Ba3O2(AsO4) [Cmc21] by DFT-r2SCAN -> unit cell volume 792.0 Å³, number of formula units Z 4, volume per atom 19.80 Å³
Ru₄HfTaSi₄ [P4/mmm] by PET-OMat-S (machine-learned potential) -> unit cell volume (Z = 1) 152.7 Å³, volume per atom 15.27 Å³
NaBaLuF₆ [I4̄] by DFT-r2SCAN -> unit cell volume (Z = 2) 319.7 Å³, volume per atom 17.76 Å³
PdMg₄ [Ccce] by PET-OMat-S (machine-learned potential) -> unit cell volume 447.3 Å³, number of atoms in the cell 20
MgZrZnAl [Pmmm] by DFT-r2SCAN -> unit cell volume (Z = 1) 72.16 Å³, volume per atom 18.04 Å³
Ca₂NI [P6₃/mmc] by DFT-HSE06 -> unit cell volume (Z = 2) 182.1 Å³, volume per atom 22.76 Å³
zirconium ditelluride [R3̄m] by vdW-DF3-opt2 -> unit cell volume (hexagonal axes, Z = 3) 278.8 Å³
spinel MnRh₂O₄ by r2SCAN+U -> unit cell volume 643.4 Å³, number of atoms in the cell 56
TaSi₄CGe₄ [R3m] by PET-MAD-S 1.6 (machine-learned potential) -> unit cell volume (hexagonal axes) 578.7 Å³, number of atoms in the cell 30
W₃Ru₃AlSi₂ [P6̄2m] by PET-OMat-S (machine-learned potential) -> unit cell volume 130.0 Å³, number of formula units Z 1
InAl₅N₆ [C2/m] by PET-OMat-S (machine-learned potential) -> unit cell volume 221.9 Å³, number of formula units Z 2
MgCdZr₂Zn₂ [Imma] by SOGGA11 -> unit cell volume 493.7 Å³, number of formula units Z 4